DFT results

When N on O's site in WOF4 (I4) is calculated with r2SCAN+rVV10 with HSE06 band edges (remark: further charges may be stable), the (3+/+) CTL above the VBM is 1.75 eV, the (3+/+) CTL below the CBM is 4.53 eV, the (0/−) CTL above the VBM is 3.73 eV and the (0/−) CTL below the CBM is 2.55 eV.
We ran r2SCAN with HSE06 band edges on the point defect C_{N} in Ba2NH (R-3m) and found that its (2+/+) CTL above the VBM is 1.47 eV, its (2+/+) CTL below the CBM is 0.51 eV, its (+/0) CTL above the VBM is 1.57 eV and its (+/0) CTL below the CBM is 0.41 eV.
When interstitial Ca in CaAgP (P-62m) is calculated with r2SCAN with HSE06 band edges (remark: further charges may be stable), the (2+/+) CTL above the VBM is 0.13 eV, the (2+/+) CTL below the CBM is 0.02 eV, the (+/0) CTL above the VBM is 0.15 eV and the (+/0) CTL below the CBM is 0.01 eV.
When the point defect Pd_{i} in baddeleyite-type HfO2 is calculated with HSE, the (2+/+) CTL above the VBM is 2.92 eV, the (2+/+) CTL below the CBM is 2.80 eV, the (+/0) CTL above the VBM is 3.15 eV, the (+/0) CTL below the CBM is 2.56 eV, the (0/2−) CTL above the VBM is 4.99 eV and the (0/2−) CTL below the CBM is 0.72 eV.